Calculated properties

formula, symmetry, theory, unit cell volume (Z = 2) [Å³]
ScFe4P2, "P42/mnm, #136", MACE-MPA-0 (machine-learned potential), 170.4